DFT results

1. orthorhombic Mo2C(010)/trirutile ZnSb2O6(101): r2SCAN+rVV10 shortest interatomic distance across the interface 1.86 Å, potential step due to the interface dipole -2.32 eV
2. orthorhombic Pd3S(110)/marcasite-type OsSb2(010), fit 4: r2SCAN+rVV10 shortest interatomic distance across the interface 2.50 Å, potential step due to the interface dipole 0.246 eV
3. orthorhombic ScSi(111)/cubic PbS(100): r2SCAN+rVV10 shortest interatomic distance across the interface 2.31 Å, potential step due to the interface dipole 0.590 eV
4. cubic ZrN(100)/rhombohedral NaLuS2(0001): r2SCAN+rVV10 shortest interatomic distance across the interface 2.30 Å, potential step due to the interface dipole 1.46 eV
5. Fm-3m GeTe(100) on I-42d MgGeP2(001): r2SCAN+rVV10 shortest interatomic distance across the interface 2.37 Å
6. pyrite-type CuS2(100)/rhombohedral Al2O3(0001): r2SCAN+rVV10 shortest interatomic distance across the interface 2.46 Å, potential step due to the interface dipole -1.14 eV
7. cubic TiN(100)/tetragonal CdSiAs2(101): r2SCAN+rVV10 shortest interatomic distance across the interface 2.52 Å, potential step due to the interface dipole -1.40 eV
8. Fm-3m Ag(110) on Pna21 BiInO3(100): r2SCAN+rVV10 shortest interatomic distance across the interface 2.24 Å, potential step due to the interface dipole -0.282 eV
9. Pnma Sb2Se3(100) on Fd-3m Si(100): r2SCAN+rVV10 shortest interatomic distance across the interface 2.39 Å, potential step due to the interface dipole -0.0627 eV
10. tetragonal BiOCl(001)/orthorhombic SrBi2Ta2O9(100): r2SCAN+rVV10 shortest interatomic distance across the interface 2.90 Å, potential step due to the interface dipole -0.628 eV
11. tetragonal Hf3Ge2(110)/cubic PbS(110): r2SCAN+rVV10 shortest interatomic distance across the interface 2.28 Å
12. P63/mcm Ti5Si3(10-11) on Pbam Bi2Al4O9(001): r2SCAN+rVV10 shortest interatomic distance across the interface 1.81 Å, potential step due to the interface dipole 0.51 eV
13. orthorhombic TiSi(001)/orthorhombic Cd2GeAs4(100): r2SCAN+rVV10 shortest interatomic distance across the interface 2.40 Å, potential step due to the interface dipole -0.589 eV
14. orthorhombic Ta3N5(110)/benitoite-type BaTiSi3O9(11-20): r2SCAN+rVV10 shortest interatomic distance across the interface 1.71 Å
15. I41/amd YSi2(001) on I41md TaAs(001): r2SCAN+rVV10 shortest interatomic distance across the interface 2.47 Å
16. cubic Cu3TaSe4(110)/cubic BP(110): r2SCAN+rVV10 shortest interatomic distance across the interface 2.12 Å
17. cubic LaPd3(100)/tetragonal BaSe3(100): r2SCAN+rVV10 shortest interatomic distance across the interface 2.43 Å, potential step due to the interface dipole -2.51 eV
18. P-6m2 MoP(10-11) on C2/m Al2O3(100): r2SCAN+rVV10 shortest interatomic distance across the interface 2.44 Å, potential step due to the interface dipole 0.90 eV
19. Pm-3m FeCo(110) on Fd-3m ZnCr2O4(110): r2SCAN+rVV10 shortest interatomic distance across the interface 1.90 Å, potential step due to the interface dipole -0.15 eV
20. I4/mcm Nb5Si3(110) on Fm-3m ZrO2(110): r2SCAN+rVV10 shortest interatomic distance across the interface 2.07 Å, potential step due to the interface dipole 1.63 eV
21. cubic C(100)/spinel ZnCr2O4(100): r2SCAN+rVV10 shortest interatomic distance across the interface 1.34 Å
22. orthorhombic Ta5B6(010)/tetragonal Zr3GeO8(001): r2SCAN+rVV10 shortest interatomic distance across the interface 1.49 Å
23. tetragonal Cr5B3(001)/tetragonal HfO2(001): r2SCAN+rVV10 shortest interatomic distance across the interface 1.86 Å, potential step due to the interface dipole -0.33 eV
24. cubic ScPd3(110)/orthorhombic MoO3(100): r2SCAN+rVV10 shortest interatomic distance across the interface 2.06 Å, potential step due to the interface dipole -2.86 eV